crystal	space group	functional	flatness of the equilibrium crystal habit	Wulff area ratio A_{hkl}/A_total for the dominant form [%]	⟨γ⟩_Wulff [J/m²]
Bi6RuO12	P-1	r2SCAN meta-GGA	1.09	23	0.35